formula & space group & method & result \\
\hline
AsGa$_2$In$_4$P$_3$Sb$_2$ & P1, triclinic & PET-OMAD-S (machine-learned potential) & unit cell volume (Z = 1) 319.5 Å³; volume per atom 26.63 Å³ \\
BaGaInO$_5$Sr & Cm, monoclinic & PBEsol & unit cell volume (36 atoms) 543.2 Å³ \\
Co$_2$PSbZr$_2$ & R3m, rhombohedral & PBE & conventional cell volume (hexagonal axes) 309.6 Å³; number of formula units Z 3 \\
GeNi$_3$PdSi & P3m1, trigonal & PET-OMat-S (machine-learned potential) & volume of the conventional unit cell 73.93 Å³; number of atoms in the cell 6 \\
O$_6$Si$_2$Sn & C222, orthorhombic & MACE-MPA-0 (machine-learned potential) & cell volume 296.8 Å³; number of formula units Z 2 \\
S$_8$Ta$_3$V$_2$ & C2/m, monoclinic & PET-OMat-S (machine-learned potential) & cell volume V (26 atoms) 470.2 Å³; volume per atom 18.09 Å³ \\
CaO$_4$Ta & P$\bar{1}$, triclinic & r2SCAN+rVV10 & unit-cell volume (12 atoms) 167.0 Å³ \\
barium hexafluorotitanate & Fm$\bar{3}$m, cubic & PBEsol & cell volume (32 atoms) 698.9 Å³; volume per atom 21.84 Å³ \\
ordered Sn$_2$Al$_{0.5}$In$_{0.5}$N & P$\bar{6}$m2, hexagonal & PET-OMAD-S (machine-learned potential) & unit cell volume (8 atoms) 154.7 Å³ \\
Ca$_2$HfO$_6$Sn & C2/m, monoclinic & r2SCAN+rVV10 & cell volume V (20 atoms) 251.9 Å³ \\
anatase-type zirconia & - & PBEsol & conventional cell volume (12 atoms) 170.7 Å³ \\
Cu2CdSiO4 & Pmn21 & r²SCAN & volume of the conventional unit cell 190.2 Å³; number of atoms in the cell 16 \\